Calculated properties

## BeHfN2 in No. 156
PBEsol results
net magnetisation per formula unit: 0.00 μB

## B20 MnSi in No. 198
optB86b-vdW results
net magnetisation per formula unit: 0.97 μB

## Hf4CN2 in No. 12
r2SCAN results
net moment: 0.00 μB/formula unit

## WMn in No. 35
SCAN results
remark: another spin order may be lower
net magnetisation per formula unit: 1.55 μB

## Mn5ZnGa4 in P4/mmm
r2SCAN results
net moment per formula unit: 13.95 μB

## LaRh2B2 in No. 139
r2SCAN results
total magnetic moment: 0.00 μB/formula unit

## Zn19Si9O36(SO4) in No. 1
r2SCAN results
total magnetic moment: 0.00 μB per formula unit

## WSbO5F in No. 46
r2SCAN results
total spin moment: 0.00 μB/formula unit

## Y6Ga2Al in No. 62
r2SCAN results
remark: the magnetic order is undecided
magnetic moment per formula unit: 2.4 μB

## Zr6NiGa2 in No. 189
r2SCAN results
remark: the magnetic order is undecided
magnetic moment: 0.71 μB per formula unit

## LaTe3 in No. 63
vdW-DF3-opt2 results
total spin moment per formula unit: 0.00 μB

## YMoSe3 in P3m1
PBE+D3(BJ) results
remark: another spin order may be lower
total magnetic moment per formula unit: 1.23 μB

## Ta2ReMn in No. 225
r2SCAN results
net magnetisation per formula unit: 0.00 μB

## CaCu2Ga in No. 33
r2SCAN results
magnetic moment per formula unit: 0.00 μB

## Lu3Au3Sb4 in No. 220
HSE06 results
total spin moment: 0.00 μB per formula unit

## Sr14Sn3As12 in No. 146
r2SCAN+rVV10 results
total spin moment per formula unit: 0.00 μB